Calculated properties

We ran r²SCAN on rhombohedral copper hydrogen phosphate (CuHPO<sub>4</sub>) in No. 148 and found that its magnetic moment per atom is 0.0 μ_B/atom.
When the (010) surface of MnAlSi in Pnma (7.6 Å film) is calculated with LDA (remark: doubtful), the magnetic moment per atom is 0.4 μ_B/atom.
We ran HSE06 on pyrochlore yttrium dititanate and found that its magnetic moment per atom is 0.0 μ_B/atom.
When YTiNbO6 in P21/c is calculated with HSE06, the magnetic moment per atom is 0.0 μ_B/atom.
We ran r²SCAN on orthorhombic IrMnCr<sub>2</sub>N in No. 25 and found that its magnetic moment per atom is 0.0 μ_B/atom.
When triclinic Co<sub>3</sub>Cu<sub>3</sub>Te<sub>2</sub>O<sub>16</sub> in No. 1 is calculated with r2SCAN+U, the magnetic moment per atom is 0.0 μ_B/atom.
When In2Cr3O8 in C2/m is calculated with r2SCAN+rVV10 (remark: the magnetic order is undecided), the magnetic moment per atom is 0.0 μ_B/atom.
When Hf3Zr3FeBi2 in P-62m is calculated with r²SCAN, the magnetic moment per atom is 0.0 μ_B/atom.